DFT results

Calculations on C16H13Cl2N3S [C2/c] with r2SCAN+rVV10 yield a volume per atom of 10.7 Å3/atom.
Calculations on ZnInGaSn [F-43m] with DFT-r2SCAN yield a volume per atom of 21.9 Å3/atom.
With DFT-r2SCAN, we obtain for Pt2SnSi2 [P6_3/mmc] a volume per atom of 17.6 Å3/atom.
With DFT-r2SCAN, we obtain for Ba2Zn4AlGaGe2 [Amm2] a volume per atom of 21.8 Å3/atom.
With DFT-PBEsol, we obtain for MgInSnBi [P4mm] a volume per atom of 26.1 Å3/atom.
Calculations on HgAu2SiS4 [I-42m] with DFT-r2SCAN yield a volume per atom of 22.0 Å3/atom.
Calculations on MgCd2SeSTe [Cm] (+2% biaxial strain in the (001) plane) with PET-OMat-S+D3(BJ) (machine-learned potential) yield a volume per atom of 28.8 Å3/atom.
Calculations on Ni2Pd2Au [Pmmn] (2 + 2 superlattice) with MACE-MPA-0 (machine-learned potential) yield a volume per atom of 14.3 Å3/atom.